Computed values

InZn2 in Cmcm | r2SCAN meta-GGA | unit cell volume (Z = 4) 219.4 Å³ | volume per atom 18.28 Å³
Zn5InTe in P4/mmm | OFR2 | unit cell volume (Z = 1) 133.5 Å³
ZnNiF5 in C2/c | r²SCAN+U | unit cell volume (28 atoms) 325.6 Å³ | volume per atom 11.63 Å³
Mo2S3Se in P3m1 | GFN1-xTB (tight binding) (remark: doubtful: it relaxed to a cell whose proportions differ from the given one's by over 8%) | unit cell volume (6 atoms) 110.7 Å³ | volume per atom 18.45 Å³